Calculated properties

Compound & Symmetry & Functional & Result \\
\hline
Bi4O9B2 & P2_1/c, no. 14 & r²SCANh & cell volume (60 atoms) 814.8 Å³ \\
RuTi4 & R-3m, no. 166 & PET-MAD-S 1.6 (machine-learned potential) & cell volume (hexagonal axes, 15 atoms) 241.2 Å³ \\
ScSiBi4 & P-1, no. 2 & r²SCAN+rVV10 & conventional cell volume 1424 Å³; number of formula units Z 8 \\
PdCo2SiO4 & Fmm2, no. 42 & mBEEF & unit cell volume 382.9 Å³; number of formula units Z 4; volume per atom 11.97 Å³ \\
Sn3SeTe2 & P-3m1 & SOGGA & unit-cell volume (Z = 1) 173.0 Å³ \\
CoAuSe2 & Amm2, no. 38 & GGA-PBEsol & unit-cell volume (24 atoms) 503.2 Å³ \\
Heusler LuPd2In & Fm-3m & GGA-PBE & conventional cell volume (16 atoms) 304.5 Å³ \\
Cu2Ca3O4Cl2 & I4/mmm, no. 139 & optB86b-vdW & conventional cell volume (22 atoms) 312.8 Å³; volume per atom 14.22 Å³ \\
SnIn4 & C2/m, no. 12 & HSE12 & conventional cell volume 266.8 Å³; number of atoms in the cell 10; volume per atom 26.68 Å³ \\
VFe3Co2 & C2/m & r²SCAN & volume of the unit cell (Z = 4) 280.3 Å³ \\
tetradymite-type Sb2SeTe2 & R-3m, no. 166 & LDA & unit cell volume (hexagonal axes, Z = 3) 436.3 Å³ \\
RuMo2B2 & P4/mbm, no. 127 & r²SCAN & cell volume V (10 atoms) 110.7 Å³ \\
KIF2 & P63/mmc & LDA+SOC & volume of the conventional unit cell 186.9 Å³; number of atoms in the cell 8; volume per atom 23.37 Å³ \\
Cs3Cu3As2 & R-3m & r²SCAN & volume of the unit cell (hexagonal axes) 731.7 Å³; number of atoms in the cell 24 \\
ZrV2O5 & Pnma & r²SCAN+U & volume of the unit cell (Z = 4) 329.6 Å³; volume per atom 10.30 Å³ \\
MoSiAs & P4/nmm, no. 129 & r²SCAN & conventional cell volume (6 atoms) 92.29 Å³ \\
HfSn3O8 & Cmmm, no. 65 & PET-OMAD-S (machine-learned potential) & unit cell volume (24 atoms) 293.9 Å³; volume per atom 12.25 Å³ \\
Ge4TeSe3 & R3m, no. 160 & r²SCAN & volume of the unit cell (hexagonal axes) 602.0 Å³; number of atoms in the cell 24 \\
Be3ScAs3 & R-3, no. 148 & r²SCAN & cell volume V (hexagonal axes) 695.9 Å³; number of formula units Z 6 \\
AlWGe & P3_212, no. 153 & GGA-PBEsol & cell volume 133.2 Å³; number of formula units Z 3 \\
RuCu2O4 & P-1, no. 2 & r²SCAN & unit cell volume (Z = 4) 296.2 Å³; volume per atom 10.58 Å³ \\
Ir2PaNa & Fm-3m, no. 225 & r²SCAN & cell volume V 295.5 Å³; number of formula units Z 4 \\
FeO2H2F & C222_1, no. 20 & r²SCAN & volume of the unit cell 254.9 Å³; number of atoms in the cell 24 \\
HgMgGe2As4 & I-4, no. 82 & optPBE-vdW & cell volume V 421.8 Å³; number of formula units Z 2 \\
V3O7 & P1, no. 1 & r²SCAN+U & unit cell volume 116.2 Å³; number of formula units Z 1 \\
W3Nb & Fm-3m, no. 225 & PET-OMAD-S (machine-learned potential) & conventional cell volume 257.5 Å³; number of formula units Z 4; volume per atom 16.10 Å³ \\
Bi2TaTi & P-1, no. 2 & r²SCAN+rVV10 & conventional cell volume 1798 Å³; number of formula units Z 20 \\
SnGe4SiN8 & R3m, no. 160 & GGA-PBEsol & conventional cell volume (hexagonal axes, 42 atoms) 428.9 Å³ \\
Pd2YCaLi & Pnma, no. 62 & GGA-PBEsol & unit cell volume (20 atoms) 433.2 Å³; volume per atom 21.66 Å³ \\
CuAu-ordered GaInSb2 & P-4m2, no. 115 & r²SCAN & unit cell volume 128.0 Å³; number of formula units Z 1; volume per atom 32.00 Å³ \\
ScPb2SbO6 & C2/c, no. 15 & r²SCAN & volume of the unit cell (40 atoms) 534.4 Å³ \\
Sn3SrS4 & R-3m, no. 166 & GGA-PBEsol & cell volume (hexagonal axes, Z = 3) 592.8 Å³; volume per atom 24.70 Å³ \\